{"compound": "CrRhPd6", "space_group": "P4/mmm, no. 123", "method": "DFT (PBEsol)", "remark": "doubtful", "unit cell volume [Å³]": 114.2, "number of atoms in the cell": 8}
{"compound": "La2Zn6Pb3Si", "space_group": "P-6m2", "method": "PET-OMat-S (machine-learned potential)", "unit cell volume (12 atoms) [Å³]": 279.9, "volume per atom [Å³]": 23.33}